First-principles data

crystal  symmetry  case  method  remark  result
Y3MgAl2  P-3m1  -  DFT (r2SCAN)  -  electric field gradient V$_{zz}$ at Mg -0.06 ×10²¹ V/m²; EFG asymmetry parameter η at the Mg site 0.00; Mg quadrupolar coupling constant C$_Q$ (absolute value) 0.292 MHz; frequency of the uppermost Mg NQR line 0.088 MHz
Ce2SeF4  R-3m  -  r2SCAN+U  without LO-TO splitting  highest optical phonon frequency at Γ 360 cm-1
Ta$_3$As$_2$  P4/m, no. 83  -  SevenNet-l3i5 (machine-learned potential)  -  mean atomic volume 17.4 Å^3/atom
NiNb$_2$Se$_2$S$_4$  C2/m, no. 12  at 600 K  r2SCAN+rVV10  -  lattice contribution to the thermal conductivity parallel to a 1.2 W m⁻¹ K⁻¹; phonon thermal conductivity along b 15 W m⁻¹ K⁻¹; lattice part of the thermal conductivity along c 5.0 W m⁻¹ K⁻¹
Cu2CoI4  Fmm2  +0.75% biaxial strain in the (001) plane  MACE-MPA-0 (machine-learned potential)  -  mean atomic volume 32.0 Å^3/atom
Rb$_2$Sb$_2$Se$_3$S  P1, no. 1  self-localized electron  r2SCAN+rVV10  -  self-trapping energy 0.11 eV; energy level below the conduction band minimum 0.82 eV; lattice distortion energy 0.71 eV
SrSn2Bi  R-3m  (0001) surface  r2SCAN+rVV10  -  work function φ 3.90 eV
CuNiCa$_2$  P2$_1$/m, no. 11  -  DFT (r2SCAN)  -  electric field gradient V$_{zz}$ at Ni 1.76 ×10²¹ V/m²; EFG asymmetry parameter η at the Ni site 0.32; Ni quadrupolar coupling constant C$_Q$ (absolute value) 6.88 MHz; frequency of the uppermost Ni NQR line 3.50 MHz; electric field gradient V$_{zz}$ at Cu -2.81 ×10²¹ V/m²; EFG asymmetry parameter η at the Cu site 0.87
Au$_4$CaBa$_8$  C2/m, no. 12  -  DFT (r2SCAN)  -  Ba 5p electron count per atom (filled states) 6.0; DOS-weighted average of E − E$_F$ over occupied Ba 5p states -14.58 eV; Au 5d electron count per atom (filled states) 9.8; DOS-weighted average of E − E$_F$ over occupied Au 5d states -4.90 eV
V$_2$ZrS$_4$Se$_2$  P$\bar{3}$m1, no. 164  -  r2SCAN+rVV10  -  formation energy from the elements -1.23 eV per atom
TiPaCrO$_6$  P$\bar{3}$1c, no. 163  -  r2SCAN+U  -  hole effective mass in the ab plane 4.0 m_e; hole effective mass along [001] 1.9 m_e
Nb$_8$Ta$_8$C$_6$F  P3m1, no. 156  no spin  DFT (r2SCAN)  -  mean atomic volume 14.7 Å^3/atom
AlNi$_2$Ge  P4/mmm, no. 123  -  DFT (LDA)  doubtful: the cell and its end members may not have kept one structure  energy relative to the composition-weighted average of NiAl and NiGe in their Pm$\bar{3}$m forms -18.98 meV atom⁻¹
ZnCo$_3$  P$\bar{6}$m2, no. 187  -  MACE-MPA-0 (machine-learned potential)  -  formation energy from the elements 0.01 eV per atom
CoN  F-43m  -  G0W0@r2SCAN  -  G0W0 quasiparticle lifetime of electrons 2 eV above the Fermi level 3.7 fs; hot-electron inelastic mean free path at 2 eV calculated with G0W0 1.4 nm; hot-electron inelastic mean free path at 5 eV calculated with G0W0 2.9 nm; G0W0 quasiparticle lifetime of holes 2 eV below the Fermi level 4.6 fs; inelastic mean free path (IMFP) of 2 eV holes from G₀W₀ 0.6 nm
LN-type SnZnO$_3$  -  (0001)-oriented surface, a half layer of Sn termination above 3 O, from the bulk band edges  hybrid DFT (HSE06)  -  surface ionization potential (IP) 8.50 eV
SiB:H glass (6 at.% Si, 60 at.% B and 34 at.% H, 1.976 g/cc)  -  -  r2SCAN+rVV10  a learned potential made the glass  c$_v$ (harmonic, 100 K) 0.203 J g⁻¹ K⁻¹; c$_v$ (harmonic, 150 K) 0.415 J g⁻¹ K⁻¹; c$_v$ (harmonic, 200 K) 0.669 J g⁻¹ K⁻¹; c$_v$ (harmonic, 250 K) 0.932 J g⁻¹ K⁻¹; c$_v$ (harmonic, 300 K) 1.18 J g⁻¹ K⁻¹; c$_v$ (harmonic, 400 K) 1.57 J g⁻¹ K⁻¹
Ag$_2$Sc$_3$Y  Pmc2$_1$, no. 26  -  DFT (r2SCAN)  -  d$_{NN}$(Sc–Ag) 2.73 Å; d$_{NN}$(Y–Ag) 2.92 Å
Fr2Mn2BrCl5  Amm2  -  hybrid DFT (HSE06)  not the ground state  cell parameter a 6.383 Å; b-axis lattice constant 7.604 Å; cell length c 13.15 Å; density ρ 4.232 g/cm^3; mean nearest-neighbour distance 2.807 Å; shortest center-to-vertex distance in the Br coordination polyhedron 2.719 Å
Pm$\bar{3}$n V$_3$Si(100) deposited on I4/mmm MoSi$_2$(001)  -  -  r2SCAN+rVV10  -  interfacial work of separation 4.52 J/m2; minimum atom–atom distance between film and substrate 2.34 Å; contact potential difference -0.97 eV
MgCa$_2$NSb  P4/mmm, no. 123  -  hybrid DFT (HSE06)  -  formation energy from the elements -1.00 eV per atom
SrPd2Sn  R-3m  -  DFT (r2SCAN)  -  bare plasma frequency ω$_{pl}$ 6.02 eV; rms Fermi velocity ⟨v_F²⟩^(1/2) 8.33 ×10⁵ m/s; interconnect figure of merit ρλ 12.0 ×10⁻¹⁶ Ω m²; lowest Drude plasma frequency 2.90 eV; maximum plasma frequency 7.08 eV; resistivity–mean free path product along the best axis 8.90 ×10⁻¹⁶ Ω m²
W$_2$V$_{11}$  R$\bar{3}$m, no. 166  -  DFT (r2SCAN)  -  d ln M/d ln V 5.71; bulk modulus (K) 180 GPa
scheelite-type ReNaO$_4$  -  at 300 K  DFT (r2SCAN)  -  lattice contribution to the thermal conductivity parallel to a 0.93 W m⁻¹ K⁻¹; phonon thermal conductivity along b 0.93 W m⁻¹ K⁻¹; lattice part of the thermal conductivity along c 0.84 W m⁻¹ K⁻¹
Ag3GaBr2F6  C2/m  -  DFT (r2SCAN)  -  formation energy from the elements -1.54 eV per atom
TiSc$_2$GeO$_7$  Cm, no. 8  -  PET-OMAD-S (machine-learned potential)  -  mean atomic volume 12.7 Å^3/atom
HgTeF6  P-31c  -  DFT (r2SCAN)  -  electron effective mass m$_n$* (density of states) 1.7 m_e; effective conduction band density of states (300 K) 5.4e+19 cm^-3; energy separation between the two lowest conduction bands 0.77 eV; effective hole mass 1.0 m_e; density-of-states mass m$_d$* for holes 1.6 m_e; valence-band effective DOS at 300 K 5.2e+19 cm^-3
Rb2TlPaI8  P-1  -  r2SCAN+rVV10  -  electric field gradient V$_{zz}$ at Pa 9.12 ×10²¹ V/m²; EFG asymmetry parameter η at the Pa site 0.36
BaP  P$\bar{6}$2m, no. 189  -  r2SCAN+rVV10  -  magnetic moment 0.00 μB per atom
NiMg$_2$Si$_2$  C2/m, no. 12  -  DFT (r2SCAN)  metallic, and in good metals electrons carry most of the heat  Pugh ratio (K/G) 2.16; speed of longitudinal sound waves 6.72 km/s; S-wave velocity V$_S$ 3.59 km/s; mean sound speed 4.01 km/s; Debye characteristic temperature 477 K; κ$_{ph}$,min 1.2 W m⁻¹ K⁻¹
VPaO$_5$  C2/c, no. 15  -  r2SCAN+U  -  computed lowest direct bandgap 3.24 eV; computed band-gap energy (incl. SOC) 3.07 eV
PdSr$_8$Ge$_2$  C2/m, no. 12  -  DFT (r2SCAN)  -  wavelength of the dip in reflectivity 560 nm; reflectance at the dip 40 %